Computed values

compound & space group & method & result \\
\hline
rhombohedral LiBa$_2$Ir & R3m, No. 160 & r2SCAN+rVV10 & unit-cell volume (hexagonal axes, Z = 3) 415.4 Å³ \\
NbTaC2 & R-3m & rev-vdW-DF2 & unit-cell volume (hexagonal axes) 134.2 Å³; number of formula units Z 3 \\
Ge2C & Imm2 & PBE & unit-cell volume (Z = 4) 186.0 Å³ \\
tetragonal K$_5$Na$_3$S$_4$ & P$\bar{4}$2m, No. 111 & HSEsol & unit-cell volume 346.3 Å³; number of formula units Z 1 \\
tetragonal Ga$_4$PAs$_2$Sb & I$\bar{4}$, No. 82 & SevenNet-0+D3(BJ) (machine-learned potential) & unit-cell volume 371.8 Å³; number of atoms in the cell 16 \\
GeO2 & Pbcn & r²SCAN & unit-cell volume (Z = 12) 332.6 Å³ \\
monoclinic Hg$_4$SSe$_3$ & Cm, No. 8 & PBEsol & unit-cell volume 447.3 Å³; number of atoms in the cell 16; volume per atom 27.96 Å³ \\
tetragonal VW$_2$TiSi$_8$ & P4/mmm, No. 123 & r²SCAN & unit-cell volume 160.0 Å³; number of formula units Z 1 \\
zircon-type bismuth vanadate & - & PET-OMat-S (machine-learned potential) & unit-cell volume 356.6 Å³; number of formula units Z 4 \\
rhombohedral CaAgSCl & R$\bar{3}$m, No. 166 & HSE06+D3 & unit-cell volume (hexagonal axes) 560.7 Å³; number of atoms in the cell 24; volume per atom 23.36 Å³ \\
trigonal ZnSnSe$_2$ & P3m1, No. 156 & r2SCAN+rVV10 & unit-cell volume 1990 Å³; number of atoms in the cell 80; volume per atom 24.88 Å³ \\
Nd2VB2 & Pnma & PBE & unit-cell volume (20 atoms) 405.2 Å³ \\